r2SCAN run on Au₃Sc (space group Pmmn, No. 59) finished: shear modulus G = 41 GPa, Young's modulus = 112 GPa
r2SCAN run on Ta₁₅Ba₂O₃₂ (space group R3̄, No. 148) finished: shear modulus G = 79 GPa, Young's modulus = 201 GPa
r2SCAN+rVV10 run on C₁₀H₁₂N₄OS (space group P1̄, No. 2) finished: elastic constant C24 = 12.5 GPa, elastic constant C25 = -6.4 GPa, elastic constant C26 = -5.3 GPa, elastic constant C34 = 4.3 GPa, elastic constant C35 = -1.9 GPa, elastic constant C36 = -5.8 GPa
r2SCAN run on HgKF₃ (space group Pm3̄m, No. 221) finished: enthalpy of formation = -2.12 eV per atom
r2SCAN run on ZrInS₂ (space group P3̄m1, No. 164) finished: average volume per atom = 23.4 Å^3/atom
r2SCAN+U run on MnSiF₆ (space group P2₁/c, No. 14) finished: shear modulus G = 28.3 GPa, Young's modulus = 63.4 GPa, Poisson's ratio ν = 0.12, density = 3.33 g/cc, K = 26.7 GPa, universal anisotropy index (5G_V/G_R + K_V/K_R − 6) = 3.3
r2SCAN+rVV10 with HSE06 band edges run on P63/mmc Ti(10-10) on P21/c ZrO2(110) (remark: this method failed a lab check: a barrier's change between two metals on one substrate) finished: electron barrier height = 1.18 eV, hole barrier height = 4.02 eV
N12 run on L21 GaNi₂V finished: min. optical phonon freq. at Γ (imag. as negative) = 142.6 cm^-1
r2SCAN+rVV10 run on Ba8P5I (space group I-4) finished: energy spacing of the two uppermost valence bands = 0.01 eV
rSCAN run on Cu₂Nb (space group P6/mmm, No. 191) finished: electronic density of states near the Fermi level (within about 0.4 eV) = 0.352 states/eV per atom
HSE06 run on AgCaAsO₄ (space group I4̄, No. 82) finished: calculated minimum vertical gap between the valence and conduction bands = 3.82 eV, calculated E_gap with SO coupling = 3.46 eV
r2SCAN + spin-orbit coupling run on AlFeCr₂ (space group F4̄3m, No. 216) finished: spin magnetization = 0.23 T